SOGGA11 predicts that Zr₄Pd₄Cu₄Ga₂AlIn [I-42m] has a volume of the unit cell (32 atoms) of 536.4 Å³ and a volume per atom of 16.76 Å³. SevenNet-0 (machine-learned potential) predicts that PtCo₇Si₄ [Pmm2] has a volume of the unit cell (12 atoms) of 135.7 Å³ and a volume per atom of 11.31 Å³. optB86b-vdW predicts that TaAg₄ [I4/m] has a volume of the unit cell of 170.2 Å³ and a number of formula units Z of 2. SevenNet-0 (machine-learned potential) predicts that LiMg14Ga [Amm2] has a volume of the unit cell of 706.5 Å³, a number of atoms in the cell of 32 and a volume per atom of 22.08 Å³. r2SCAN+rVV10 predicts that AgCu₂PuCl₈ [P-1] has a volume of the unit cell (12 atoms) of 292.9 Å³. DFT-PBEsol predicts that Ti₃Co₂Si₃ [Cmcm] has a volume of the unit cell of 424.2 Å³ and a number of formula units Z of 4. SevenNet-l3i5 (machine-learned potential) gives Cs₂RbScF₆ [Fm-3m] a volume of the unit cell of 867.1 Å³ and a number of formula units Z of 4. DFT-r2SCAN predicts that Pd₃AuSn₂Sb₆ [R-3] has a volume of the unit cell (hexagonal axes, 36 atoms) of 854.3 Å³ and a volume per atom of 23.73 Å³. HSEsol gives FeF₂ [P4₂/mnm] a volume of the unit cell (6 atoms) of 71.10 Å³. r2SCAN+rVV10 gives KLaTe₂ [R-3m] a volume of the unit cell (hexagonal axes) of 460.4 Å³ and a number of formula units Z of 3. DFT-r2SCAN gives BaCaAs₂ [P-6m2] a volume of the unit cell of 126.4 Å³ and a number of formula units Z of 1. DFT-r2SCAN gives LiAgSe [Fddd] a volume of the unit cell (48 atoms) of 947.0 Å³ and a volume per atom of 19.73 Å³.